First-principles data

A mercury monovacancy (V_Hg) in HgCd₂S₃ [Cmc2₁] was studied in r2SCAN+rVV10 with HSE06 band edges (remark: further charges may be stable), where its ZPL energy for electron capture by the +2 charge state equals 0.83 eV and its relaxation energy for electron capture in charge state +2 equals 1.07 eV.
Within r2SCAN+rVV10 with HSE06 band edges, Te on I's site in ScI3 [R-3] is found to have a ZPL energy for electron capture by the 0 charge state of 1.66 eV, a relaxation energy for electron capture in charge state 0 of 0.41 eV, a mean energy of the phonons coupled to electron capture by a center of charge 0 of 25 meV, a Huang–Rhys factor S (lower bound, electron capture, q = 0) of 16.4, a classical nonradiative multiphonon (NMP) barrier for electron capture in charge state 0 of 0.94 eV and a PL peak position for radiative electron capture by the 0 charge state of 1.25 eV.
Scandium substituting for zirconium (Sc_Zr) in monoclinic zirconia [P2₁/c] was studied in r2SCAN with HSE06 band edges, where its ZPL energy for electron capture by the 0 charge state equals 4.44 eV, its relaxation energy for electron capture in charge state 0 equals 1.03 eV, its mean energy of the phonons coupled to electron capture by a center of charge 0 equals 53 meV, its Huang–Rhys factor S (lower bound, electron capture, q = 0) equals 19.3, its classical nonradiative multiphonon (NMP) barrier for electron capture in charge state 0 equals 2.82 eV and its PL peak position for radiative electron capture by the 0 charge state equals 3.41 eV.
Within r2SCAN with HSE06 band edges, a hydrogen monovacancy (V_H) in MgMoO₄·H₂O [P1̄] (2i site at (0.42, 0.91, 0.81)) is found to have a ZPL energy for electron capture by the 0 charge state of 3.41 eV, a relaxation energy for electron capture in charge state 0 of 2.14 eV, a mean energy of the phonons coupled to electron capture by a center of charge 0 of 69 meV, a classical nonradiative multiphonon (NMP) barrier for electron capture in charge state 0 of 0.19 eV, a PL peak position for radiative electron capture by the 0 charge state of 1.28 eV and an emission linewidth at room temperature for electron capture by the 0 charge state of 0.97 eV.